| crystal | space group | system | theory | Gd IS (vs. SmPd3 source) [mm/s] | Gd Mössbauer quadrupole coupling constant e²qQ [mm/s] | EFG V_zz (Gd) [×10²¹ V/m²] | EFG asymmetry parameter η at the Gd site |
|---|---|---|---|---|---|---|---|
| CsGdW2O8 | P-3m1 | 155Gd Mössbauer spectrum | r²SCAN | 0.53 | -3.20 | -7.28 | 0.00 |